First-principles data

Ca2InS2I3 (space group C2/m); r²SCAN; cell volume (Z = 4): 1172 Å³
InCr2 (space group I4/mmm); LDA; cell volume (Z = 2): 82.18 Å³
Sn3Si2Ge5 (space group R3m); MACE-MPA-0 (machine-learned potential); cell volume (hexagonal axes, 30 atoms): 777.1 Å³; volume per atom: 25.90 Å³
Ta5Ge3 (space group I4/mcm); GGA-PBE; cell volume: 538.1 Å³; number of atoms in the cell: 32
GaCu2Pd4Y (space group R-3m); PET-OMAD-S (machine-learned potential); cell volume (hexagonal axes): 360.7 Å³; number of formula units Z: 3; volume per atom: 15.03 Å³
TeOF2 (space group P21); r²SCAN; cell volume (16 atoms): 245.6 Å³
Lu2Y2SO5 (space group C2); GGA-PBE; cell volume: 322.9 Å³; number of atoms in the cell: 20; volume per atom: 16.15 Å³
HfMo2O8 (space group P-3m1); r²SCAN+rVV10; cell volume: 168.6 Å³; number of atoms in the cell: 11; volume per atom: 15.33 Å³
Co4NiCu5 (space group P3m1); r²SCAN; cell volume: 111.2 Å³; number of formula units Z: 1
zinc blende indium(III) antimonide (space group F-43m); LDA; cell volume: 266.2 Å³; number of formula units Z: 4
tolbachite (CuCl2) (space group C2/m); rev-vdW-DF2; cell volume (Z = 2): 128.7 Å³; volume per atom: 21.45 Å³
alpha-trisilicon tetranitride; PET-OMat-S (machine-learned potential); cell volume: 298.7 Å³; number of formula units Z: 4